Simulation summary

- tetragonal Ni2PdRhSi2 [P4mm, No. 99]: PET-OMat-S (machine-learned potential) lowest optical phonon frequency at Γ (imaginary shown as negative) 131.3 cm^-1